First-principles data

rhombohedral Al3PdTi2 (R-3m, no. 166), at the lattice parameters of Zr2PdAl3 / DFT-PBEsol / lowest zone-center optical phonon frequency (negative if imaginary) 95.47 cm-1
trigonal Pb3S4Se2Sn3 (P3m1, no. 156), -1% strain applied along the [0001] axis / DFT-PBEsol / lowest zone-center optical phonon frequency (negative if imaginary) 30.40 cm-1
tetragonal Co3Ni2 (I4/mmm, no. 139) / PET-OMat-S (machine-learned potential) / lowest zone-center optical phonon frequency (negative if imaginary) 172.5 cm-1
La2PdCuGe2 (P-6m2), at 1.5 GPa / DFT (r2SCAN) / lowest zone-center optical phonon frequency (negative if imaginary) 37.81 cm-1
spinel S2Ti, -2.25% biaxial (110) strain at constant perpendicular cell length / DFT-PBEsol / lowest zone-center optical phonon frequency (negative if imaginary) 97.37 cm-1
monoclinic Ag3CoNi2Pt6 (Pm, no. 6) / EAM (force field) / lowest zone-center optical phonon frequency (negative if imaginary) 34.88 cm-1
monoclinic GeS2Se2Sn (Pm, no. 6) / r2SCAN+rVV10 / lowest zone-center optical phonon frequency (negative if imaginary) 80.61 cm-1
GaAl2N3 (P-3m1) / DFT-PBEsol / lowest zone-center optical phonon frequency (negative if imaginary) 168.2 cm-1 / mean κ_lat (T = 300 K) 19.45 W/mK / κ_L (⊥ c, 300 K) 20.69 W/mK / lattice thermal conductivity in the c direction at 300 K 16.97 W/mK / average lattice thermal conductivity of the isotopically pure crystal at 300 K 19.56 W/mK
monoclinic InS3Sc (P21/m, no. 11), +0.75% strain applied along the [010] axis / rVV10 / lowest zone-center optical phonon frequency (negative if imaginary) 28.35 cm-1
monoclinic GeMgN2 (Cm, no. 8) / DFT-PBEsol / lowest zone-center optical phonon frequency (negative if imaginary) 139.4 cm-1 / average high-frequency dielectric constant 5.317 / n_avg (long-wavelength limit, mean over directions) 2.306
trigonal S3SnTeZr (P3m1, no. 156) / r2SCAN+D3(BJ) / lowest zone-center optical phonon frequency (negative if imaginary) 20.94 cm-1
tetragonal HfMoNb2 (P4/mmm, no. 123), +3% [001]/[100] shear strain / hybrid DFT (HSE06) / lowest zone-center optical phonon frequency (negative if imaginary) 103.1 cm-1